Simulation summary

r2SCAN meta-GGA predicts that Sr$_2$GdIrO$_6$ [P2$_1$/c] has a volume of 14.0 Å³ per atom.
r2SCAN meta-GGA predicts that Mg$_2$PdSn [Pmmn] has a unscreened plasma energy of free electrons of 5.22 eV, a least unscreened plasma energy over polarisations of 4.13 eV, a lowest plasmon of 13.82 eV, a plasmonic quality −ε1/ε2 at 633 nm of 0.45, a sunlight absorbed by an opaque piece of 32 % and a daylight through a 10 nm film of 18 %.